Computed values

At the PBEsol level, AlB2-type ScZn2 shows an average DOS within approximately ±0.2 eV of the Fermi level of 0.693 states/eV per atom, a Fermi velocity averaged over the Fermi surface of 4.748 10⁵ m/s, a shear modulus (VRH average) of 57.60 GPa, a Hill-averaged Young's modulus of 141.7 GPa, an elastic modulus C11 of 194.8 GPa and an elastic modulus C12 of 48.77 GPa.
According to r²SCAN, ZrCuGa (space group F-43m) has an average DOS within approximately ±0.2 eV of the Fermi level of 0.070 states/eV per atom.